With HSE06 with spin–orbit coupling, we obtain for electrons in Ag5SbS4 (Cmc21) a Seebeck coefficient at 600 K and a carrier concentration of 1e+18 cm⁻³ of -450 uV/K, a Seebeck coefficient at 600 K and a carrier concentration of 1e+19 cm⁻³ of -262 uV/K and a Seebeck coefficient at 600 K and a carrier concentration of 1e+20 cm⁻³ of -126 uV/K.